Calculations on RuAl2 in I4/mmm with PBEsol+DMFT yield an electronic heat capacity coefficient γ of 0.657 mJ/(mol K²).

Calculations on Ti3GeN2 in P63/mmc with PBEsol+DMFT yield an electronic heat capacity coefficient γ of 7.830 mJ/(mol K²).

Calculations on B2 AlRh in No. 221 with PBEsol+DMFT yield an electronic heat capacity coefficient γ of 1.184 mJ/(mol K²).

With PBEsol+DMFT, we obtain for the AlCo2Si(110) surface in No. 225 (3.9 Å thick) an electronic heat capacity coefficient γ of 11.716 mJ/(mol K²).

Calculations on Co5Fe3Mn2 in No. 123 with PBEsol+DMFT yield an electronic heat capacity coefficient γ of 94.61 mJ/(mol K²).

With PBEsol+DMFT, we obtain for NiIr4Si2 in No. 166 (+1.5% equibiaxial strain in (0001)) an electronic heat capacity coefficient γ of 11.158 mJ/(mol K²).

Calculations on RuPdNi2 in P4/mmm (on the lattice of MnPdNi2) with PBEsol+DMFT yield an electronic heat capacity coefficient γ of 24.328 mJ/(mol K²).

Calculations on Fe2RbAs2 in No. 139 with PBEsol+DMFT yield an electronic heat capacity coefficient γ of 40.740 mJ/(mol K²).